According to r2SCAN+rVV10, Cs2TmNpSe4 [P2/m, No. 10] (remark: 4f levels left out) has an energy above hull of 9 meV/atom, a density of 6.32 g/cm³ and a net moment without 4f moments of 4 μB per formula unit.
According to r²SCAN, RaMoN3 [C2/m, No. 12] has an energy above hull of 37 meV/atom, a cohesive energy of 4.93 eV/atom, a density of 6.92 g/cm³ and a formation energy with spin-orbit coupling of -0.633 eV/atom.
According to r2SCAN+U, Sr3Ta2VO9 [P-3m1, No. 164] has an energy above hull of 0.0 meV/atom, a density of 7.03 g/cm³ and a formation energy with spin-orbit coupling of -3.285 eV/atom.
At the r²SCAN level, LaBS3 [C2/m, No. 12] shows an energy above hull of 101 meV/atom, a cohesive energy of 5.25 eV/atom and a density of 4.15 g/cm³.